Crystal	Space group	Method	Result
orthorhombic Mn₂Pd₆Au	#69	r2SCAN with spin–orbit coupling	magnetic anisotropy constant 0.50 MJ/m³; magnetic anisotropy energy 0.21 meV per magnetic atom
monoclinic ScIrO₄	#14	r2SCAN with spin–orbit coupling	magnetic anisotropy constant 28.7 MJ/m³; magnetic anisotropy energy 12 meV per magnetic atom
CaFeSn3	I4mm	r2SCAN with spin–orbit coupling	magnetic anisotropy constant -0.14 MJ/m³; magnetic anisotropy energy -0.11 meV per magnetic atom; spin magnetisation 0.17 T
RbZnCrCl6	P312	r2SCAN with spin–orbit coupling	magnetic anisotropy constant -0.0067 MJ/m³; magnetic anisotropy energy -0.010 meV per magnetic atom; spin magnetisation 0.14 T
tetragonal Fe₄Zn	#87	r2SCAN with spin–orbit coupling	magnetic anisotropy constant -1.17 MJ/m³; magnetic anisotropy energy -0.11 meV per magnetic atom; spin magnetisation 2.04 T
monoclinic V₈Mn₂Fe	#12	r2SCAN with spin–orbit coupling	magnetic anisotropy constant 0.086 MJ/m³; magnetic anisotropy energy 0.011 meV per magnetic atom
orthorhombic HfCrSi	#62	r2SCAN with spin–orbit coupling	magnetic anisotropy constant 0.16 MJ/m³; magnetic anisotropy energy 0.048 meV per magnetic atom
orthorhombic CaCoGa₂	#63	r2SCAN with spin–orbit coupling	magnetic anisotropy constant 0.28 MJ/m³